First-principles data

Pb₂Ga₂KCs (P4mm) by HSE → computed E_gap 0.00 eV